Calculated properties

| Formula | Symmetry | Method | Result |
|---|---|---|---|
| Ba$_{2}$MnS$_{3}$ | Pnma, #62 | r2SCAN+rVV10 | average on-site force constant of Ba 78 N/m; average on-site force constant of Mn 111 N/m; average on-site force constant of S 87 N/m |
| NaSn(C$_{2}$O$_{4}$)F·H$_{2}$O | P-1, #2 | r2SCAN+rVV10 | average on-site force constant of Na 54 N/m; average on-site force constant of Sn 172 N/m; average on-site force constant of H 271 N/m; average on-site force constant of C 869 N/m; average on-site force constant of O 447 N/m; average on-site force constant of F 103 N/m |
| Cs2LiMnO4 | Cmc21 | r2SCAN+U | average on-site force constant of Cs 39 N/m; average on-site force constant of Li 75 N/m; average on-site force constant of Mn 680 N/m; average on-site force constant of O 205 N/m |
| Sr2TiO3F2 | P4/nmm | r²SCAN | average on-site force constant of Sr 131 N/m; average on-site force constant of Ti 461 N/m; average on-site force constant of O 200 N/m; average on-site force constant of F 75 N/m |